Computed values

formula  space group  theory  tensile strain at the peak stress [%]  ideal tensile strength along a cube axis [GPa]
sodium cobalt bromide Na6CoBr8  Fm-3m  r2SCAN meta-GGA  20  2.34
cesium tungsten bromide Cs2WBr6  I4/mmm  r2SCAN meta-GGA  5  0.682